DFT (PBEsol) predicts that beta-diniobium nitride (P-31m, trigonal) has a unit-cell volume of 118.7 Å³ and a number of formula units Z of 3.

DFT (r2SCAN) predicts that the Sr-La-Cu compound SrLa2Cu6 (P6/mmm, hexagonal) has a unit-cell volume of 190.9 Å³ and a number of atoms in the cell of 9.

DFT (PBEsol) predicts that ordered Hf0.8Ti0.2B (Immm, orthorhombic) has a unit-cell volume (20 atoms) of 267.1 Å³.

DFT (r2SCAN) gives the Sr-Mg-Zn compound Sr2Mg6Zn3 (P-62m, hexagonal) a unit-cell volume of 283.3 Å³ and a number of formula units Z of 1.

PBE+D3(BJ) predicts that ReSSe (R3m) has a unit-cell volume (hexagonal axes, Z = 3) of 160.9 Å³.

r2SCAN+SOC predicts that Zr2Ti2BiSb (zirconium titanium bismuth antimonide) (I4mm, tetragonal) has a unit-cell volume (Z = 2) of 253.7 Å³ and a volume per atom of 21.14 Å³.

MACE-MPA-0 (machine-learned potential) gives MgMn4S6 (R-3) a unit-cell volume (hexagonal axes, 33 atoms) of 588.3 Å³.

DFT (PBEsol) gives Ca2PtP (calcium platinum phosphide) (Amm2, orthorhombic) a unit-cell volume of 179.2 Å³ and a number of formula units Z of 2.

PET-OMAD-S (machine-learned potential) predicts that the Ru-Pd-Al-Ga compound Ru3Pd3Al5Ga (Cmm2, orthorhombic) has a unit-cell volume (Z = 2) of 324.9 Å³.

DFT (r2SCAN) gives Ca2MnWN4 (calcium manganese tungsten nitride) (Pmn2_1, orthorhombic) a unit-cell volume of 244.3 Å³ and a number of atoms in the cell of 16.

r2SCAN+rVV10 predicts that Ni2ZrSn (Fm-3m) has a unit-cell volume (16 atoms) of 243.4 Å³.

DFT (PBEsol) gives L12 PtFe3 a unit-cell volume (4 atoms) of 49.32 Å³.

DFT (r2SCAN) gives FeNi2AuN (iron nickel gold nitride) (P4/mmm, tetragonal) a unit-cell volume (5 atoms) of 56.60 Å³ and a volume per atom of 11.32 Å³.

DFT (PBEsol) predicts that Zn3PbSe2STe (Cm, monoclinic) has a unit-cell volume (16 atoms) of 401.0 Å³.

DFT (PBEsol) predicts that ordered ZnSe0.5Te0.5 (R3m, rhombohedral) has a unit-cell volume (hexagonal axes) of 301.8 Å³ and a number of atoms in the cell of 12.

DFT (r2SCAN) gives the La-Zn-In compound La3Zn8In3 (Immm, orthorhombic) a unit-cell volume (Z = 2) of 596.7 Å³ and a volume per atom of 21.31 Å³.